DFT results

Fe2(PO4)Cl (C2/c) was studied in r²SCAN+U, where its bandgap pressure coefficient αP equals -29.2 meV/GPa, its calculated slope of Eg versus the natural logarithm of volume equals 2.67 eV, its calculated rate of change of the minimum vertical gap with the natural logarithm of volume equals 2.65 eV, its log-log slope of magnetic moment versus volume equals 0.04 and its bulk modulus B equals 91.4 GPa.
Within r2SCAN meta-GGA, La2CuN2F2 (#139) (for T = 300 K) is found to have a percentage ratio of third-order to harmonic forces under classical thermal sampling of 18, a four-phonon percentage of the total scattering rate of heat-carrying phonons of 9 and a coherence contribution to lattice thermal conductivity in percent of 6.